Ba2NiO4 (space group I4/mmm) by r²SCAN => crystal density 6.48 g/cm3, decomposition energy ΔEd (compound minus competing phases) 100 meV per atom, cohesive energy (E_coh) 4.96 eV/atom, DOS at the Fermi level 0.65 per eV per atom
CuAu-type HgZr by PBEsol => crystal density 11.84 g/cm3, decomposition energy ΔEd (compound minus competing phases) -61 meV per atom, DOS at the Fermi level 0.98 per eV per atom
SiTeS (space group P21/c) by r²SCAN+D4 => crystal density 3.64 g/cm3, decomposition energy ΔEd (compound minus competing phases) 16 meV per atom
Ag4Pd4Au2Po4Te7 (space group P-3m1) by r²SCAN+rVV10 => crystal density 9.58 g/cm3, decomposition energy ΔEd (compound minus competing phases) 126 meV per atom, cohesive energy (E_coh) 3.20 eV/atom, DOS at the Fermi level 0.46 per eV per atom
Al3AgMn4 (space group P4/mmm, No. 123) by PBEsol => crystal density 6.83 g/cm3, decomposition energy ΔEd (compound minus competing phases) 11 meV per atom, DOS at the Fermi level 0.63 per eV per atom
gallium-germanium-antimony-tellurium glass (27 at.% Ga, 8 at.% Ge, 10 at.% Sb and 55 at.% Te) by r²SCAN+rVV10 (remark: a learned potential made the glass) => mass per unit volume 5.448 g/cm3, Young modulus 26.915 GPa, average coordination number 3.073, average bond distance 2.705 Å, E_form -0.171 eV/atom
ZrTi2Bi (space group Cmcm) by r²SCAN => crystal density 7.86 g/cm3, decomposition energy ΔEd (compound minus competing phases) -47 meV per atom, cohesive energy (E_coh) 4.65 eV/atom, DOS at the Fermi level 0.53 per eV per atom
(Zr0.74Hf0.2Si0.06)O2 glass by r²SCAN+rVV10 (remark: a learned potential made the glass) => mass per unit volume 6.127 g/cm3, Young modulus 136.993 GPa, cation coordination number (mean) 6.384, average bond distance 2.107 Å, E_form -3.625 eV/atom
amorphous In52Ga23Sn19Zn6 oxide by r²SCAN+rVV10 (remark: a learned potential made the glass) => mass per unit volume 6.450 g/cm3, Young modulus 108.287 GPa, cation coordination number (mean) 5.384, average bond distance 2.078 Å, E_form -1.820 eV/atom
Tm5SiS5 (space group C2/m, No. 12) by r²SCAN => crystal density 6.90 g/cm3, decomposition energy ΔEd (compound minus competing phases) -14 meV per atom, DOS at the Fermi level 0.17 per eV per atom
rhombohedral LaOF by vdW-DF3-opt2 => crystal density 6.10 g/cm3, decomposition energy ΔEd (compound minus competing phases) -53 meV per atom; vs observed: LaOF (CaF2 type, Fm-3m): density 6 g/cm³ (X-ray density from lattice constants, X-ray diffraction)
Na2BH4Cl (space group I41/a, No. 88) by r²SCAN+rVV10 => crystal density 1.69 g/cm3, decomposition energy ΔEd (compound minus competing phases) -1 meV per atom, cohesive energy (E_coh) 3.23 eV/atom